Simulation summary

MACE-MPA-0 (machine-learned potential) gives Mn2As (P4/nmm) a unit-cell volume of 83.65 Å³ and a number of formula units Z of 2.
r2SCAN+rVV10 gives BrISc (R3m, #160) a volume of the unit cell (hexagonal axes) of 264.6 Å³ and a number of atoms in the cell of 9.
r2SCAN+U predicts that Co3Li2NbO8 (P6_3mc, #186) has a volume of the unit cell (28 atoms) of 261.2 Å³.
PBEsol predicts that Fe2Pt3Ni3 (P4mm) has a cell volume V (Z = 1) of 100.7 Å³.
PBE0 gives BeCO3 (Ama2, #40) a unit cell volume of 1020 Å³ and a number of atoms in the cell of 100.
r2SCAN+rVV10 gives LiCoSe2 (P-3m1) a volume of the conventional unit cell (4 atoms) of 65.36 Å³ and a volume per atom of 16.34 Å³.
PBEsol predicts that Al3Sb4Y (Pmm2, #25) (remark: doubtful: it relaxed to a cell whose proportions differ from the given one's by over 8%) has a volume of the conventional unit cell (Z = 1) of 234.9 Å³ and a volume per atom of 29.36 Å³.
r2SCAN+SOC gives PbSe2Zn (Cm, #8) a unit cell volume (16 atoms) of 463.4 Å³ and a volume per atom of 28.96 Å³.
r2SCANh predicts that PbLu15W7TcO48 (P1) has a unit cell volume (72 atoms) of 856.1 Å³.
PBEsol gives BiLiO3 (R-3c, #167) a cell volume (hexagonal axes, 30 atoms) of 359.8 Å³.
LDA gives AlBaMgPt2 (I-4m2, #119) a conventional cell volume (Z = 2) of 206.8 Å³.
r2SCAN predicts that AlTi4N3 (P63/mmc) has a unit-cell volume of 179.8 Å³, a number of atoms in the cell of 16 and a volume per atom of 11.24 Å³.